compound	symmetry	theory	result
Fr2LiMn3F12	R-3	r²SCAN with spin–orbit coupling	orbital moments (spins along a, Mn) -0.016 μB
MnPt9Ge2	P4/mmm	r²SCAN with spin–orbit coupling	orbital moments (spins along a, Mn) 0.016 μB; orbital moments (spins along c, Mn) 0.019 μB
Ti5VZn4	P4/mmm	r²SCAN with spin–orbit coupling	orbital moments (spins along c, V) -0.022 μB; orbital moments (spins along a, V) -0.020 μB
Zr6VGa2	P-62m	r²SCAN with spin–orbit coupling	orbital moments (spins along c, V) -0.021 μB; orbital moments (spins along a, V) -0.025 μB
C24H24Cl2CuN8O10	P-1	r²SCAN with spin–orbit coupling	orbital moments (spins along [−0.59 −0.69 1], Cu) 0.022 μB; orbital moments (spins along [−0.64 1 0.17], Cu) 0.025 μB
YFeC	Imma	r²SCAN with spin–orbit coupling	orbital moments (spins along c, Fe) 0.065 μB; orbital moments (spins along c, C) -0.003 μB; orbital moments (spins along a, Y) 0.002 μB; orbital moments (spins along a, C) 0.004 μB
ScZr2Fe9	R-3m	r²SCAN with spin–orbit coupling	orbital moments (spins along a, Sc) -0.002 μB
Rb2CoPd2S4	Fmmm	r²SCAN with spin–orbit coupling	orbital moments (spins along b, Co) 0.023 μB; orbital moments (spins along a, Co) 0.021 μB
ScNi7	P-6m2	r²SCAN with spin–orbit coupling	orbital moments (spins along c, Sc) -0.003 μB; orbital moments (spins along a, Sc) -0.003 μB
CaFe4Al8	I4/mmm	r²SCAN with spin–orbit coupling	orbital moments (spins along c, Ca) -0.002 μB; orbital moments (spins along a, Ca) -0.001 μB
Sc4FeRu3	I4/mmm	r²SCAN with spin–orbit coupling	orbital moments (spins along a, Fe) 0.056 μB
Fr2MnF6	Fm-3m	r²SCAN with spin–orbit coupling	orbital moments (spins along a, Mn) -0.017 μB
TlCaMoCl6	P-31c	r²SCAN with spin–orbit coupling	orbital moments (spins along c, Mo) -0.058 μB; orbital moments (spins along [1 −1 0], Mo) -0.059 μB
MnNiAu	Cmcm	r²SCAN with spin–orbit coupling	orbital moments (spins along a, Ni) 0.032 μB; orbital moments (spins along a, Au) 0.011 μB; orbital moments (spins along b, Ni) 0.042 μB; orbital moments (spins along b, Au) 0.016 μB
FeCoRh6	P4/mmm	r²SCAN with spin–orbit coupling	orbital moments (spins along c, Co) 0.084 μB; orbital moments (spins along a, Co) 0.087 μB
CrIr2Zn2	I4/mmm	r²SCAN with spin–orbit coupling	orbital moments (spins along c, Cr) 0.056 μB; orbital moments (spins along [110], Cr) 0.046 μB